DFT results

Compound & Symmetry & Method & Mean linear thermal expansivity at 300 K [10⁻⁶/K] & Macroscopic Grüneisen parameter at 300 K & Heat capacity C$_{p}$ at 300 K [J/(mol K)] & Entropy at 298.15 K [J/(mol K)] & experiment \\
\hline
rock-salt tin telluride (SnTe) & Fm$\bar{3}$m, no. 225 & PBEsol & 18.84 & 2.118 & 50.98 & 100.32 & linear thermal expansion coefficient = 21 10⁻⁶/K (cubic, 270 K), heat capacity = 12 cal/(mol K) (NaCl type, 300 K), standard entropy = 98.7 J/(mol K) (298 K) \\
tetragonal Al$_{4}$CuIr & I422, no. 97 & PET-OMAD-S (machine-learned potential) & 13.29 & 1.954 & 141.42 & 187.62 & - \\
anatase titanium dioxide (TiO2) & - & PET-OMAD-S (machine-learned potential) & 6.004 & 1.183 & 56.58 & 52.32 & linear thermal expansion coefficient = 10.2 10⁻⁶/K (anatase, polycrystal), heat capacity = 57 J/(mol K) (anatase), standard entropy = 49.92 J/(mol K) (anatase, 298 K); TiO2 (phase not stated): Grüneisen parameter = 1.72 \\
monoclinic Al$_{2}$HF$_{5}$ & C2, no. 5 & PBEsol & 20.80 & 0.718 & 140.00 & 126.48 & - \\